Computed values

AuInGa (F-43m) by DFT-r2SCAN -> unit cell volume (12 atoms) 257.9 Å³
ordered Hf$_{0.5}$Ti$_{0.5}$N (P4/mmm, tetragonal) by revPBE -> cell volume (4 atoms) 43.96 Å³
Li$_2$HN (R3m, rhombohedral) by SevenNet-0 (machine-learned potential) -> cell volume V (hexagonal axes, Z = 3) 103.5 Å³, volume per atom 8.627 Å³
AlCdCu$_4$ (C2/m, monoclinic) by DFT-r2SCAN -> cell volume V (12 atoms) 159.8 Å³
ZnCdMgTe$_3$ (R3m, rhombohedral) by DFT-r2SCAN -> cell volume V (hexagonal axes) 585.2 Å³, number of atoms in the cell 18
V4W4Mo (I4/mmm) by DFT-r2SCAN -> volume of the conventional unit cell 264.8 Å³, number of atoms in the cell 18
BaCm(PO$_4$)$_2$ (C2/c, monoclinic) by DFT-r2SCAN -> unit cell volume (48 atoms) 634.1 Å³
Ge3Si2 (R3m) by MACE-MPA-0 (machine-learned potential) -> unit cell volume (hexagonal axes) 661.2 Å³, number of formula units Z 6
V$_2$K$_9$P$_4$F$_5$ (Fmm2, orthorhombic) by DFT-r2SCAN -> unit cell volume (80 atoms) 2041 Å³
Pu$_2$AgRbSe$_4$ (Cmcm, orthorhombic) by r²SCAN+rVV10 -> unit cell volume 907.2 Å³, number of formula units Z 4
AlBaBO$_4$ (R3, rhombohedral) by DFT-r2SCAN -> conventional cell volume (hexagonal axes) 283.5 Å³, number of formula units Z 3
In$_3$Ag$_2$PdLa$_3$ (P$\bar{6}$2m, hexagonal) by DFT-PBEsol -> unit cell volume 219.0 Å³, number of atoms in the cell 9, volume per atom 24.33 Å³
Al$_4$Cu$_2$NiPt (Pmmm, orthorhombic) by DFT-r2SCAN -> conventional cell volume (8 atoms) 104.7 Å³, volume per atom 13.08 Å³
Sr3SiS (Pm-3m) by DFT-PBEsol -> unit cell volume (5 atoms) 167.8 Å³
LiH$_2$PO$_4$ (C2, monoclinic) by r²SCAN+D4 -> unit-cell volume 152.0 Å³, number of atoms in the cell 16
CuSe (Cmcm, orthorhombic) by r²SCAN+rVV10 -> unit-cell volume 463.9 Å³, number of atoms in the cell 24, volume per atom 19.33 Å³